DFT results

Within r2SCAN, Zn4Ag2Ba (I4/mmm) is found to have a density of states at the Fermi energy of 0.28 per eV per atom.
Within r2SCAN, CoY3Sr (Pm-3m) is found to have a density of states at the Fermi energy of 0.95 per eV per atom.
In4Ir2Y5 (Pbam) was studied in r2SCAN, where its density of states at the Fermi energy equals 0.53 per eV per atom.
PdMn5S8 (F-43m) was studied in r2SCAN, where its density of states at the Fermi energy equals 0.35 per eV per atom.
GaAu4Cu3 (Pmma) was studied in r2SCAN, where its density of states at the Fermi energy equals 0.28 per eV per atom.
ZnF3 (Pm-3m) was studied in r2SCAN, where its density of states at the Fermi energy equals 0.37 per eV per atom.
Within r2SCAN, RuCr3Zr2 (Cmcm) is found to have a density of states at the Fermi energy of 0.63 per eV per atom.
Within r2SCAN, Mn2ScLaSi2C (Cm) is found to have a density of states at the Fermi energy of 0.37 per eV per atom.
Within r2SCAN, CrFeB (Pnma) is found to have a density of states at the Fermi energy of 0.46 per eV per atom.
SnInBa4 (C2/c) was studied in r2SCAN, where its density of states at the Fermi energy equals 0.41 per eV per atom.
Within r2SCAN, Co2Fe7Zr3 (R-3m) is found to have a density of states at the Fermi energy of 0.76 per eV per atom.
Within r2SCAN+U, Ag2FeF6 (C2/m) is found to have a density of states at the Fermi energy of 0.44 per eV per atom.
Within r2SCAN, W6V7 (R-3m) is found to have a density of states at the Fermi energy of 0.68 per eV per atom.
SnAuPr (P63mc) was studied in r2SCAN, where its density of states at the Fermi energy equals 0.15 per eV per atom.
Within r2SCAN, Ti4MnN2 (Cmcm) is found to have a density of states at the Fermi energy of 0.35 per eV per atom.
In3Mg6Ba2 (P-62m) was studied in r2SCAN, where its density of states at the Fermi energy equals 0.63 per eV per atom.